DFT results

Calculations on MgCuP [P4/nmm] with OFR2 yield an energy relative to the F-43m phase of -42.10 meV atom⁻¹.
Calculations on BaMg2(AsO4)2 [R-3] with DFT-HSE06 yield a theoretical band gap of 5.8 eV.
With r2SCAN+U, we obtain for Zn2VO(PO4)2 [I4cm] a % change in a per 1% change in cell volume of 0.26 and a Δc/c (%) per 1% ΔV/V of 0.48.
Calculations on Ca3ZnZr2Ti2O12 [P4_2/n] with DFT-r2SCAN yield an in-plane strain for the best match to the Si(001) substrate without symmetry breaking of 0.7 %, a minimum coincidence cell area A_min on Si(001) (misfit ≤ 2%) of 59 Å², an ε_misfit for the best simple lattice match to Si(001) without symmetry breaking of 0.7 % and a misfit strain for the best simple lattice match to Si(001) of 0.7 %.
With r2SCAN+rVV10 with HSE06 band edges, we obtain for the Ag self-interstitial in chalcopyrite AgInTe2 (at the chemical potential limit most favorable to the defect) a defect formation energy of the +1 charge state for EF at the valence band edge of 0.19 eV and a defect formation energy of the 0 charge state for EF at the valence band edge of 1.17 eV.
Calculations on ZnAl2GeN4 [I-42m] (at 600 K) with DFT-r2SCAN yield a percentage ratio of third-order to harmonic forces under classical thermal sampling of 19, a four-phonon share of heat-carrying phonon scattering in per cent of 6 and a coherences' conductivity κC as a percentage of total lattice thermal conductivity of 1.
Calculations on the (010) face of CoTiRhSe4 [Cm] (7.0 Å slab) with DFT-PBEsol (remark: doubtful: the gap is so narrow that the bands may be crossed or inverted) yield a theoretical band gap of 0.0 eV.
With r2SCAN + SOC, we obtain for SrLaON [Pmma] a r2SCAN-calculated gap including spin-orbit effects of 1.48 eV.
With DFT-r2SCAN, we obtain for Ca2Ir2B [Immm] a DOS at EF of 0.26 per eV per atom.
Calculations on SrCu2RhN3 [Pm] with DFT-r2SCAN yield a crystallographic density Dx of 4.86 g/cc, an energy above the convex hull of competing phases of 43 meV atom⁻¹, an atomisation energy per atom of 4.44 eV/atom and a density of states at the Fermi energy of 0.25 per eV per atom.
With r2SCAN+U, we obtain for Ca2TiVO6 [P2_1/c] an average Bader volume of Ca of 11.2 Å³, an average Bader volume of Ti of 6.7 Å³, an average Bader volume of V of 6.7 Å³ and an average Bader volume of O of 12.3 Å³.
With r2SCAN+rVV10, we obtain for Bi7Sb3 [R3m] a real relative permittivity (n² − k²) at 633 nm of -14 and an imaginary dielectric function ε2(633 nm) of 48.